According to r2SCAN, CrZr31N32 (No. 221) has a volume of the conventional unit cell of 766.7 Å³, a number of formula units Z of 1 and a volume per atom of 11.98 Å³.
At the r2SCAN+rVV10 level, Ba2CuO2I (No. 12) shows a cell volume (12 atoms) of 350.0 Å³.